First-principles data

coesite (silicon dioxide) (#15) was studied in r²SCAN, where its volume of the unit cell (Z = 16) equals 550.1 Å³.
Within r²SCAN+rVV10, tetragonal V2OSe2 (#139) is found to have a volume of the conventional unit cell of 181.1 Å³ and a number of atoms in the cell of 10.
rhombohedral BeCd4S2Se3 (#160) was studied in r²SCAN, where its volume of the conventional unit cell (hexagonal axes, 30 atoms) equals 755.5 Å³.
trigonal V6N (#162) was studied in SevenNet-l3i5 (machine-learned potential), where its volume of the conventional unit cell equals 87.98 Å³ and its number of atoms in the cell equals 7.